Simulation summary

Q: What does r²SCAN give for Co₂CaBP (space group I4mm)?
A: The optical reflectivity R at 450 nm is 38 %, the optical reflectivity R at 550 nm is 55 %, the optical reflectivity R at 633 nm is 51 % and the optical reflectivity R at 650 nm is 52 %.

Q: What does r²SCAN give for Ga₃PdSc₃Si₂ (space group P6̄2m)?
A: The optical reflectivity R at 450 nm is 53 %, the optical reflectivity R at 550 nm is 52 %, the optical reflectivity R at 633 nm is 52 % and the optical reflectivity R at 650 nm is 51 %.

Q: What does r2SCAN+rVV10 give for CuY₄Te₂Se (space group P2/m)?
A: The optical reflectivity R at 450 nm is 27 %, the optical reflectivity R at 550 nm is 24 %, the optical reflectivity R at 633 nm is 29 % and the optical reflectivity R at 650 nm is 31 %.

Task: estimate the r²SCAN result for Ag₃Pt₉B₅ (space group P6̄2m).
Answer: optical reflectivity R at 450 nm 49 %, optical reflectivity R at 550 nm 55 %, optical reflectivity R at 633 nm 56 % and optical reflectivity R at 650 nm 56 %

Task: estimate the r²SCAN result for Re₅Tb₁₂C₁₅ (space group P6̄2m).
Answer: optical reflectivity R at 450 nm 42 %, optical reflectivity R at 550 nm 42 %, optical reflectivity R at 633 nm 42 % and optical reflectivity R at 650 nm 41 %

Q: What does r²SCAN give for L10 HgPt?
A: The optical reflectivity R at 450 nm is 48 %, the optical reflectivity R at 550 nm is 50 %, the optical reflectivity R at 633 nm is 56 % and the optical reflectivity R at 650 nm is 56 %.

Task: estimate the r²SCAN result for TiCoGa5 (space group P4/mmm).
Answer: optical reflectivity R at 450 nm 50 %, optical reflectivity R at 550 nm 49 %, optical reflectivity R at 633 nm 49 % and optical reflectivity R at 650 nm 50 %

Q: What does r²SCAN give for AlCu (space group Cm)?
A: The optical reflectivity R at 450 nm is 72 %, the optical reflectivity R at 550 nm is 70 %, the optical reflectivity R at 633 nm is 70 % and the optical reflectivity R at 650 nm is 70 %.

Q: What does r²SCAN give for Pt₆Rh₂Nb (space group P4₂/mnm)?
A: The optical reflectivity R at 450 nm is 69 %, the optical reflectivity R at 550 nm is 64 %, the optical reflectivity R at 633 nm is 65 % and the optical reflectivity R at 650 nm is 66 %.

Task: estimate the r²SCAN result for AlGa₂Hf (space group I4/mmm).
Answer: optical reflectivity R at 450 nm 62 %, optical reflectivity R at 550 nm 53 %, optical reflectivity R at 633 nm 48 % and optical reflectivity R at 650 nm 48 %

Task: estimate the r²SCAN result for Al₄Ag₃MgLa₂ (space group P4̄m2).
Answer: optical reflectivity R at 450 nm 53 %, optical reflectivity R at 550 nm 51 %, optical reflectivity R at 633 nm 55 % and optical reflectivity R at 650 nm 54 %

Task: estimate the r²SCAN result for Ga₂In₄Sr (space group Cmmm).
Answer: optical reflectivity R at 450 nm 72 %, optical reflectivity R at 550 nm 74 %, optical reflectivity R at 633 nm 74 % and optical reflectivity R at 650 nm 75 %